Computed values

Calculations on tetragonal TiV2N (P4/nmm) with DFT (r2SCAN) yield a bulk modulus K of 200 GPa.
Calculations on triclinic Li2CuW2O8 (P-1) with DFT (r2SCAN) yield a bulk modulus K of 91 GPa.
With DFT (r2SCAN), we obtain for tetragonal TaRhNi2 (P4/mmm) a bulk modulus K of 254 GPa.
With DFT (r2SCAN), we obtain for tetragonal Pd3Ag4Bi (I4/mmm) a bulk modulus K of 112 GPa.
Calculations on tetragonal MgCdSi2P4 (I-4) with DFT (r2SCAN) yield a bulk modulus K of 81 GPa.
With DFT (PBEsol), we obtain for tetragonal Cu2IrHg (P4/mmm) a bulk modulus K of 190 GPa.
Calculations on trigonal Mn4NiCu5 (P3m1) with MACE-MPA-0 (machine-learned potential) (remark: not the ground state) yield a bulk modulus K of 88 GPa.
With DFT (PBEsol), we obtain for Hf6MoAl (I4/mmm) a bulk modulus K of 126 GPa.
Calculations on FeSn4 (P4/mcc) with MACE-MPA-0 (machine-learned potential) yield a bulk modulus K of 40 GPa.
Calculations on cubic CaRhCu4 (F-43m) with DFT (r2SCAN) yield a bulk modulus K of 123 GPa.
Calculations on monoclinic Ca2YTaO6 (P2_1/c) with DFT (r2SCAN) yield a bulk modulus K of 153 GPa.
Calculations on MnGeTeO6 (P312) with r2SCAN+U yield a bulk modulus K of 140 GPa.
With DFT (PBEsol), we obtain for Pd2Au8InSn (P-1) a bulk modulus K of 155 GPa.
With DFT (r2SCAN), we obtain for hexagonal LaYAl (P-6m2) a bulk modulus K of 47 GPa.
Calculations on CaMnAl4SiO3(PO4)3(OH)5 (C2/m) with r2SCAN+U yield a bulk modulus K of 110 GPa.
With SevenNet-l3i5 (machine-learned potential), we obtain for tetragonal Ba2TcSe4 (I4/mmm) (remark: doubtful: it relaxed to a cell whose proportions differ from the given one's by over 8%) a bulk modulus K of 38 GPa.